PBE0 predicts that BeBr2 [Ibam] has a calculated E_gap of 7.1 eV. r²SCAN+rVV10 gives TiNBr [R-3m] a calculated E_gap of 0.7 eV.